Simulation summary

Crystal & Symmetry & Case & Theory & Remark & Result \\
\hline
TaSrKSe$_4$ & P2$_1$/m, monoclinic & - & r2SCAN+rVV10 & - & distance between the nearest tantalum and selenium atoms 2.39 angstrom; distance between the nearest strontium and selenium atoms 3.14 angstrom; distance between the nearest potassium and selenium atoms 3.31 angstrom \\
Hf$_2$Sb$_3$Te(210) surface & Pnnm, orthorhombic & - & r2SCAN+rVV10 & - & surface energy γ 0.82 J/m² \\
CsMnCl$_3$·2H$_2$O & Pcca, orthorhombic & - & r2SCAN+U & - & specific heat at constant volume at 298 K 0.580 kJ/(kg K) \\
RhCo$_4$Ni$_4$S$_8$ & F$\bar{4}$3m, cubic & double counting: fixed, bands: r2scan, kelvin: 600 & r2SCAN+DMFT at 600 K with a fixed double counting, paramagnetic & - & DMFT bandgap E$_g$ in the PM phase 0.0 eV; effective mass enhancement from dynamical mean-field theory 1.30; largest screened local moment along one axis from paramagnetic DMFT 0.20 μB; largest instantaneous local magnetic moment along one axis from DMFT 1.45 μB \\
In$_2$La$_4$O & I4/mmm, tetragonal & - & r2SCAN & - & ⟨V$_{Bader}$⟩(La) 26.6 Å^3; ⟨V$_{Bader}$⟩(In) 45.7 Å^3; ⟨V$_{Bader}$⟩(O) 14.1 Å^3 \\
Bi$_3$HgLi$_4$(112) surface & P4/mmm, tetragonal & - & r2SCAN+rVV10 & - & surface energy γ 0.53 J/m² \\
AlFe$_2$Ge & P4/mmm, tetragonal & - & r2SCAN & - & heat of formation 0.01 eV per atom \\
Y5Ni2Te2 & Cmcm & - & r2SCAN+rVV10 & - & CIELAB lightness L* 69; CIELAB a* 2; color parameter b* 4; C* 4 \\
AlCo$_7$ & Fm$\bar{3}$m, cubic & -1.5% uniaxial strain along [001] & PBEsol+SOC & - & near-Fermi-level density of states (DOS, window half-width ≈ 0.2 eV) 1.396 states/eV per atom; highest spin magnetic moment among all atomic sites 1.572 μB; maximum absolute local orbital moment 0.082 μB \\
MnBiO$_4$ & I4$_1$/amd, tetragonal & - & r2SCAN+U & - & modulus of rigidity 37.7 GPa; Young's modulus of elasticity 102 GPa; lateral contraction ratio ν 0.35; theoretical density 6.49 g/cm3; bulk modulus under hydrostatic loading 110 GPa; elastic anisotropy (universal index) 4.3 \\
Ca$_2$SrBa$_6$ & Fmmm, orthorhombic & - & r2SCAN & - & N(E$_F$) 0.79 per eV per atom \\
PdNiPt$_2$Zr$_4$ & P1, triclinic & P1 order with 67% unlike pairs & HSE06 & doubtful: it includes the strain energy of another functional's geometry & heat of formation -0.94 eV per atom \\
Zn$_{15}$Cu$_2$Sc$_2$ & R$\bar{3}$m, rhombohedral & - & r2SCAN & - & ε″ (interband, 3 eV) 23; ε″ (interband, 5 eV) 5.9 \\
HgP2 & Pna21 & electrons & HSE06 with spin–orbit coupling & - & 900 K Seebeck coefficient when doped to 1e+18 carriers per cubic centimeter -715 uV/K; 900 K Seebeck coefficient when doped to 1e+19 carriers per cubic centimeter -517 uV/K; 900 K Seebeck coefficient when doped to 1e+20 carriers per cubic centimeter -322 uV/K; 900 K Seebeck coefficient when doped to 1e+21 carriers per cubic centimeter -146 uV/K \\
PTeSe$_3$ & P2$_1$/c, monoclinic & - & r2SCAN+rVV10 & without LO-TO splitting & highest optical phonon frequency at Γ 495 1/cm \\
SnSr$_3$As$_4$ & Pnma, orthorhombic & silicon substituting for arsenic, site 8d at 0.13 0.53 0.96 & r2SCAN+rVV10 with HSE06 band edges & - & trap level E$_t$ − E$_v$ (+1/0) 0.10 eV; trap depth E$_c$ − E$_t$ (+1/0) 1.04 eV; trap level E$_t$ − E$_v$ (0/−1) 0.30 eV; trap depth E$_c$ − E$_t$ (0/−1) 0.84 eV \\
HgCd$_2$SSe$_2$(11$\bar{2}$0) surface & P3m1, trigonal & 8.5 Å film & TASK & - & surface electron affinity χ 3.82 eV \\
Nb$_{11}$ZrN & P4/mmm, tetragonal & no spin & r2SCAN & - & average volume per atom 17.3 Å³ per atom \\
ZnMgBe$_2$Ge$_4$N$_8$ & Pm, monoclinic & - & PBEsol & - & hole conductivity effective mass (directional harmonic mean) 0.902 m_0; E$_{mix}$ (ref. BeZnGe$_2$N$_4$ and BeMgGe$_2$N$_4$, both Ama2) 0.336 meV atom⁻¹ \\
MoSAt & F$\bar{4}$3m, cubic & - & r2SCAN+rVV10 & - & formation energy relative to the convex hull 0.0 meV atom⁻¹; theoretical density 7.55 g/cm3; formation energy per atom including spin-orbit coupling -0.554 eV per atom \\
CdTm$_2$Ge$_2$ & P4/mbm, tetragonal & - & HSE06 & - & relaxation-time-normalized electrical conductivity of the undoped crystal at room temperature 220 ×10¹⁸ per Ω m s; relaxation-time-normalized electrical conductivity of the undoped crystal at 600 K 220 ×10¹⁸ per Ω m s; relaxation-time-normalized electrical conductivity of the undoped crystal at 900 K 220 ×10¹⁸ per Ω m s \\
ReCs$_2$Cl$_5$F & I4mm, tetragonal & - & r2SCAN+rVV10 & - & splitting between the top valence band and the next same-spin band 0.04 eV \\
Ni$_5$Pd$_2$Fe(100) surface & I4/mmm, tetragonal & 3.6 Å film & PBEsol & - & nearest-neighbor distance averaged over all atoms 2.374 angstrom; film thickness measured between the outermost atomic centers 2.002 angstrom; minimum nearest-neighbour distance 2.308 angstrom \\
NbKRb$_2$O$_4$ & I$\bar{4}$2m, tetragonal & - & AM05 & - & CBM effective mass 0.61 m_0 \\
Ni$_5$Fe$_5$Si$_6$ & Amm2, orthorhombic & - & PBEsol & - & largest site-resolved magnetic moment 1.73 μB; magnetization 0.00 T; absolute DOS spin polarization at E$_F$ 0.00 %; energy of the lowest non-ferromagnetic order relative to the ferromagnetic state -33 meV per magnetic atom \\
HgMnK$_2$Cl$_6$ & P$\bar{1}$, triclinic & - & PBEsol+DMFT & not the ground state & highest long-lived on-site d-electron moment in the paramagnetic (PM) phase 4.853 μB; instantaneous d-shell moment (maximum over sites) 4.867 μB \\
In$_5$NiCa(001) surface & P4/mmm, tetragonal & no spin & r2SCAN & - & surface energy γ 0.63 J/m² \\
In$_5$AgS$_8$ & C2, monoclinic & - & r2SCAN+rVV10 & - & C$_{44}$ 22.5 GPa; C$_{55}$ 7.8 GPa; C$_{66}$ 24.2 GPa; C$_{15}$ 0.7 GPa; C$_{25}$ 0.2 GPa; C$_{35}$ -0.6 GPa \\
Pt$_8$Ru$_2$Ni & C2/m, monoclinic & - & r2SCAN & - & Ni 3d partial density of states at the Fermi level per eV per Ni atom 0.94; Ru 4d partial density of states at the Fermi level per eV per Ru atom 1.66; Pt 5d partial density of states at the Fermi level per eV per Pt atom 0.96 \\
AlCu$_2$Ca$_2$ & C2/c, monoclinic & - & r2SCAN & - & C$_{44}$ 23.2 GPa; C$_{55}$ 33.7 GPa; C$_{66}$ 23.6 GPa; C$_{15}$ -9.0 GPa; C$_{25}$ -0.7 GPa; C$_{35}$ -1.9 GPa \\
Al$_2$ZnLi$_3$(010) surface & P2$_1$/m, monoclinic & - & r2SCAN & - & electron work function 4.04 eV \\
Rh$_2$Pr$_3$Ge$_3$ & Cmcm, orthorhombic & no spin & r2SCAN & - & theoretical density 7.92 g/cm3; electronic DOS g(E$_F$) 0.579 per eV per atom \\